Calculated properties

Task: estimate the r²SCAN result for substitutional W on the Ti site (W_Ti) (6-fold site) in Ti2Co [No. 227] (site fraction 1/16).
Answer: lattice parameter a 11.17 Å, average bond length at the dopant site (6 nearest neighbors) 2.460 Å and ΔV_atom/V_atom 0.155 %

Task: estimate the r²SCAN result for Al3PAs2 [No. 156] (under an applied pressure of 6 GPa).
Answer: lattice parameter a 3.880 Å, unit cell dimension c 9.507 Å, D_calc 3.507 g cm⁻³, mean NN distance 2.361 Å, shortest P–X distance (X in the first shell) 2.324 Å and d_max from P to its first coordination shell 2.354 Å

Q: What does r2SCAN+D3(BJ) give for InGa2S4 [No. 6]?
A: The lattice parameter a is 6.434 Å, the length of lattice vector b is 3.611 Å, the unit cell dimension c is 12.31 Å, the D_calc is 4.488 g cm⁻³, the mean NN distance is 2.389 Å and the β angle of the conventional unit cell is 98.41 degrees.

Q: What does r²SCAN give for substitutional C on the N site (C_N) in Na5WNO4 [No. 36] (site fraction 1/4)?
A: The lattice parameter a is 9.822 Å, the length of lattice vector b is 5.802 Å, the unit cell dimension c is 10.55 Å, the ⟨dNN⟩ at the dopant site is 1.893 Å and the ΔV_atom/V_atom is 0.899 %.